Calculated properties

compound, space group, functional, remark, total spin moment [μB/formula unit]
BiGaO2(CO3), C2/m, r²SCAN+rVV10, -, 0.00
YFe3Ga4O12, C2, PBE+U, another spin order may be lower, 5.0
Co3PtNi2, P2/m, LDA, another spin order may be lower, 6.58
Ge5Se4S, C2/m, HSE06+D3, -, 0.00
Ti4Co7Si4, P-43m, r2SCAN, -, 5.13
Zr2Nb2Pt, I4/mmm, r²SCAN+rVV10, -, 0.00
Ba2CuScS4, Fddd, PBE, -, 0.00
Ca3Ti2O7, Pbcn, r2SCAN, -, 0.00